Cu4AuIn in C2/m by r2SCAN meta-GGA → cell volume V (Z = 2) 169.4 Å³, volume per atom 14.11 Å³
As4CaH4Mg3 in P2 by PBEsol+D3(BJ) → cell volume V 203.6 Å³, number of atoms in the cell 12
ordered ZrGe0.5Si0.5O4 in C2/m by rigid-ion Morse (force field) → cell volume V 258.9 Å³, number of atoms in the cell 24
N4Sc3Ti2 in R-3m by N12 → cell volume V (hexagonal axes) 308.9 Å³, number of atoms in the cell 27